Crystal	Symmetry	Functional	Shear modulus (Hill average) [GPa]	Young's modulus (Hill average) [GPa]	Poisson's ratio (Hill average)	Longitudinal speed of sound in a polycrystal [km/s]	Transverse speed of sound in a polycrystal [km/s]	Elastic Debye temperature [K]
MgSnPbSe3	Imm2	SevenNet-0 (machine-learned potential)	23.90	62.49	0.307	3.727	1.966	220.1